Calculated properties

Calculations on KIr(HF2)F4 (space group P1) with DFT (r2SCAN) yield a net magnetic moment of 0.11 μB per atom.